DFT results

Compound, Space group, Theory, Resistivity–mean free path product along the worst axis [×10⁻¹⁶ Ω m²]
CaCoRhB2, I-4m2, DFT-r2SCAN, 70.4